DFT results

When tetragonal Y3S4 (space group #139) is calculated with DFT-r2SCAN, the volumetric mass density is 3.96 g/cm³, the signed distance to the hull of all other phases (positive above) is 38 meV per atom, the cohesive energy Ec is 5.80 eV per atom and the DOS at EF is 0.23 per eV per atom. When glassy Sn0.6In0.26Ga0.14O1.8 is calculated with r2SCAN+rVV10 (remark: a learned potential made the glass), the specific mass is 6.56 g/cm³. We ran r2SCAN shifted to the HSE06 gap with spin–orbit coupling on monoclinic LiHI (space group #12) and found that its direct absorption onset at α = 1 μm⁻¹ is 5.85 eV, its calculated absorption edge offset above Eg is 0.38 eV, its direct absorption onset at α = 10 μm⁻¹ is 6.11 eV, its α at 589 nm (direct transitions only) is 0.00 per μm and its ideal solar cell efficiency for a 0.5 μm thick absorber with direct absorption only is 0.0 %. We ran r2SCAN+U and HSE06 on monoclinic Ag2CuFeF7 (space group #15) and found that its ωLO,max is 582 cm^-1. When monoclinic Ta2WSeS5 (space group #8) is calculated with r2SCAN+rVV10, the electronic density of states N(EF) with SO coupling is 0.52 per eV per atom. When orthorhombic Ti4Mn3Cu (space group #47) is calculated with DFT-r2SCAN, the interband ε2 at 0.5 eV is 69, the interband ε2 at 0.75 eV is 52, the interband ε2 at 1 eV is 30, the interband ε2 at 1.25 eV is 21, the interband ε2 at 1.5 eV is 16 and the interband ε2 at 2 eV is 14. We ran r2SCAN with HSE06 band edges on a sodium antisite on the cadmium site in rhombohedral Na4CdU3N8 (space group #166) (equilibrated with the crystal's decomposition phases) and found that its defect formation energy at the valence band maximum (q = -1) is 0.54 eV. We ran DFT-r2SCAN on monoclinic La2PdPt (space group #11) and found that its average Bader volume of La is 22.6 Å^3, its average Bader volume of Pd is 26.9 Å^3 and its average Bader volume of Pt is 29.7 Å^3.